First-principles data

r2SCAN meta-GGA run on Heusler MgNi2In (#225) finished: bulk modulus = 122 GPa
SevenNet-l3i5 (machine-learned potential) run on Sc3SnO2 (#194) finished: bulk modulus = 120 GPa